Calculated properties

According to r2SCAN+rVV10, amorphous 42.9La2O3·35.7TiO2·14.3ZrO2·7.1SiO2 (remark: a learned potential made the glass) has an average Born effective charge of La of 4.21 e, an average Born effective charge of O of -2.52 e, an average Born effective charge of Si of 3.26 e, an average Born effective charge of Ti of 4.45 e and an average Born effective charge of Zr of 4.93 e.